Calculated properties

## cubic ReTeSe [No. 216]
strained cells' stresses (r²SCAN+rVV10) results
longitudinal elastic constant cl (input to AMSET): 156 GPa

## tetragonal Tl₂MgSiTe₄ [No. 121]
strained cells' stresses (r²SCAN) results
longitudinal elastic constant cl (input to AMSET): 39 GPa